Formula & Symmetry & Method & Remark & Undoped Seebeck coefficient with scattering by density of states (300 K) [μV/K] & Undoped Seebeck coefficient with scattering by density of states (600 K) [μV/K] & Undoped Seebeck coefficient with scattering by density of states (900 K) [μV/K] \\
\hline
LiHoGe & P-62m & r2SCAN + SOC & The undoped crystal's own electrons and holes change the coefficient by 10 μV/K or more up to 10²⁰ per cm³ at 300 K, up to 10²⁰ at 600 K and up to 10²¹ at 900 K, and the second set's often at heavier doping and lower temperature too. Those values, of which some even have their sign reversed, hang on the overlap, and on giving electrons and holes the same relaxation time. r2SCAN can close a real gap. In the DFT code and without spin-orbit coupling, HSE06 gives these bands no gap & -61 & -60 & -52 \\
Hf$_2$Pd$_2$InBi & No. 122 & r2SCAN + SOC & The undoped crystal's own electrons and holes change the coefficient by 10 μV/K or more up to 10¹⁹ per cm³ at 600 K and up to 10²⁰ at 900 K, and the second set's often at heavier doping and lower temperature too. Those values, of which some even have their sign reversed, hang on the gap, and on giving electrons and holes the same relaxation time. HSE06 gives these bands a gap of 0.46 eV & -397 & -156 & -101 \\